RhNiAg4 [Pmmm] | SevenNet-0 (machine-learned potential) | volume of the conventional unit cell: 96.72 Å³ | number of formula units Z: 1 | volume per atom: 16.12 Å³
intermetallic MnCo3 [P4/mmm] | PET-OMat-S (machine-learned potential) | volume of the conventional unit cell: 45.67 Å³ | number of atoms in the cell: 4 | volume per atom: 11.42 Å³
Cs2NaIrCl6 (cesium sodium iridium chloride) [Fm-3m] | GGA-PBEsol | volume of the conventional unit cell: 1061 Å³ | number of formula units Z: 4 | volume per atom: 26.52 Å³
intermetallic VRh [P4/mmm] | r2SCAN meta-GGA | volume of the conventional unit cell (Z = 1): 26.80 Å³ | volume per atom: 13.40 Å³
In5N2P2Sb [R3m] | GGA-PBEsol | volume of the conventional unit cell (hexagonal axes): 678.6 Å³ | number of atoms in the cell: 30
intermetallic Ru3PtNiAl5 [P4mm] | HSE06 hybrid DFT | volume of the conventional unit cell: 130.9 Å³ | number of atoms in the cell: 10
Sc4AsSe3 [Cmmm] | r2SCAN meta-GGA | volume of the conventional unit cell (16 atoms): 327.7 Å³
SnCdHgZnS4 [Pm] | r2SCAN meta-GGA | volume of the conventional unit cell (Z = 1): 212.5 Å³ | volume per atom: 26.56 Å³